Simulation summary

Compound, Symmetry, Theory, Result
trigonal S3 Se3 Si1 Sn2, No. 156, r2SCAN+D3(BJ), unit-cell volume (Z = 1) 207.6 Å³
Ge2Bi2SeTe4, Cm, GGA-PBEsol, unit-cell volume 546.5 Å³; number of formula units Z 2
InN, F-43m, GGA-PBE, unit-cell volume 128.9 Å³; number of formula units Z 4
monoclinic Ag3 Ni3 Pd2, No. 5, GGA-PBEsol, unit-cell volume (16 atoms) 220.8 Å³; volume per atom 13.80 Å³
monoclinic Cd3 Te4 Zn1, No. 8, PBEsol+D3, unit-cell volume 500.6 Å³; number of formula units Z 2; volume per atom 31.29 Å³
trigonal Al1 Ga7 P8, No. 156, GFN1-xTB (tight binding), unit-cell volume 358.1 Å³; number of atoms in the cell 16
orthorhombic In2 Se4 Sr1, No. 66, rSCAN, unit-cell volume (Z = 4) 833.7 Å³
tetragonal Al3 Ga2 Ti1, No. 115, SevenNet-0 (machine-learned potential), unit-cell volume (Z = 1) 101.3 Å³; volume per atom 16.88 Å³
rhombohedral Sb2 Sn1 Te4, No. 166, r2SCAN+rVV10, unit-cell volume (hexagonal axes) 690.7 Å³; number of atoms in the cell 21
tetragonal Ce1 Cu1 O1 Te1, No. 129, r2SCAN meta-GGA, unit-cell volume (Z = 2) 159.6 Å³
triclinic C14H4Br6N4, No. 2, PBEsol+D3, unit-cell volume 402.7 Å³; number of formula units Z 1; volume per atom 14.38 Å³
monoclinic Bi2 Hf5 S13, No. 12, r2SCAN+rVV10, unit-cell volume 955.2 Å³; number of formula units Z 2
hexagonal F1 Li1, No. 194, r2SCAN meta-GGA, unit-cell volume (12 atoms) 96.84 Å³
Fe2ThO4, I41/amd, r2SCAN+U, unit-cell volume 375.8 Å³; number of formula units Z 4; volume per atom 13.42 Å³
trigonal S3 Se1 Zr2, No. 164, HSE06+D3(BJ), unit-cell volume 264.3 Å³; number of formula units Z 2
rhombohedral In4 S1 Se3, No. 160, PBE+D3(BJ), unit-cell volume (hexagonal axes) 684.9 Å³; number of formula units Z 3
tetragonal La1 N2 Ti1, No. 129, GGA-PBEsol, unit-cell volume (8 atoms) 111.9 Å³; volume per atom 13.99 Å³
rhombohedral Cr1 Na1 Se2, No. 160, r2SCAN meta-GGA, "unit-cell volume (hexagonal axes, Z = 3) 251.8 Å³"
Sr3LaSe4, Cmmm, r2SCAN meta-GGA, unit-cell volume 480.2 Å³; number of formula units Z 2
cubic Ag, No. 225, GGA-PBE, unit-cell volume (4 atoms) 71.31 Å³
tetragonal Ca1 Ga2 Se4, No. 97, GGA-PBEsol, unit-cell volume 340.0 Å³; number of formula units Z 2; volume per atom 24.28 Å³
cubic In1 O4 V1, No. 216, r2SCAN meta-GGA, unit-cell volume 631.3 Å³; number of atoms in the cell 24; volume per atom 26.31 Å³
monoclinic Cd4 Hg1 S1 Te4, No. 8, Stillinger-Weber (force field), unit-cell volume (20 atoms) 638.8 Å³
rhombohedral I1 N1 Sr2, No. 166, PET-OMAD-S (machine-learned potential), unit-cell volume (hexagonal axes) 312.3 Å³; number of atoms in the cell 12; volume per atom 26.02 Å³